* Hf5In2N3 (R-3m): r2SCAN meta-GGA unit-cell volume (hexagonal axes) 467.2 Å³, number of atoms in the cell 30, volume per atom 15.57 Å³
* LuDyFe4 (F-43m): DFT (PBEsol) unit-cell volume 347.5 Å³, number of formula units Z 4
* Ta3RuVN5 (P3m1): HISS (remark: doubtful: this method may have relaxed the cell to another structure than the given one) unit-cell volume 101.8 Å³, number of atoms in the cell 10, volume per atom 10.18 Å³
* ZrAgZn (P63/mmc): r2SCAN meta-GGA unit-cell volume (Z = 2) 105.7 Å³
* Rb2LiTaO4 (I-4): r2SCAN+rVV10 unit-cell volume 276.6 Å³, number of formula units Z 2, volume per atom 17.29 Å³
* Ti4CoHg (P4/mmm): WC unit-cell volume 94.90 Å³, number of atoms in the cell 6, volume per atom 15.82 Å³
* FeSb2 (Pnnm): DFT (PBEsol) unit-cell volume (Z = 2) 115.8 Å³
* Pb2ZrGeO6 (Amm2): SevenNet-l3i5 (machine-learned potential) unit-cell volume 289.2 Å³, number of atoms in the cell 20